First-principles data

- La2FeIrSi4 (Amm2): r²SCAN La 5d orbital occupancy per atom 2.3, occupied La 5d band center relative to the Fermi level -2.79 eV, La 4f orbital occupancy per atom 0.2, occupied La 4f band center relative to the Fermi level -2.08 eV, Fe 3d orbital occupancy per atom 6.9, occupied Fe 3d band center relative to the Fermi level -1.96 eV
- Bi2SSr4 (Cmce): r2SCAN+rVV10 Bi 6s orbital occupancy per atom 1.8, barycentre of the filled part of the Bi 6s band referenced to the valence band edge E_v -9.61 eV, Bi 6p orbital occupancy per atom 4.9, barycentre of the filled part of the Bi 6p band referenced to the valence band edge E_v -1.03 eV, S 3p orbital occupancy per atom 5.4, barycentre of the filled part of the S 3p band referenced to the valence band edge E_v -3.53 eV
- CMn5Si (Cmcm): r²SCAN Mn 3d orbital occupancy per atom 5.8, occupied Mn 3d band center relative to the Fermi level -2.75 eV, Si 3p orbital occupancy per atom 3.3, occupied Si 3p band center relative to the Fermi level -4.48 eV, C 2p orbital occupancy per atom 3.5, occupied C 2p band center relative to the Fermi level -5.20 eV
- BiClO3Se (Pnma): r²SCAN Bi 6s orbital occupancy per atom 1.9, barycentre of the filled part of the Bi 6s band referenced to the valence band edge E_v -8.03 eV, Bi 6p orbital occupancy per atom 1.3, barycentre of the filled part of the Bi 6p band referenced to the valence band edge E_v -3.55 eV, Se 4p orbital occupancy per atom 2.1, barycentre of the filled part of the Se 4p band referenced to the valence band edge E_v -4.65 eV
- I8Mg3Sr (R-3m): r2SCAN+rVV10 I 5p orbital occupancy per atom 5.7, barycentre of the filled part of the I 5p band referenced to the valence band edge E_v -1.41 eV
- SrBi2PtO6 (R3): r²SCAN Bi 6s orbital occupancy per atom 1.8, barycentre of the filled part of the Bi 6s band referenced to the valence band edge E_v -9.34 eV, Bi 6p orbital occupancy per atom 1.4, barycentre of the filled part of the Bi 6p band referenced to the valence band edge E_v -4.00 eV, Pt 5d orbital occupancy per atom 7.6, barycentre of the filled part of the Pt 5d band referenced to the valence band edge E_v -3.76 eV
- Cu2Ga7Y3 (R-3m): r²SCAN Y 4d orbital occupancy per atom 2.2, occupied Y 4d band center relative to the Fermi level -2.21 eV, Cu 3d orbital occupancy per atom 9.7, occupied Cu 3d band center relative to the Fermi level -3.67 eV, Ga 4s orbital occupancy per atom 1.0, occupied Ga 4s band center relative to the Fermi level -6.90 eV
- Mg14SiZn (Amm2): r²SCAN Zn 3d orbital occupancy per atom 10, occupied Zn 3d band center relative to the Fermi level -7.44 eV, Si 3p orbital occupancy per atom 4.1, occupied Si 3p band center relative to the Fermi level -2.81 eV